| compound | space group | theory | unit cell volume (20 atoms) [Å³] |
|---|---|---|---|
| Y3Fe4CmO12 | Pm, monoclinic | r2SCAN+U | 228.8 |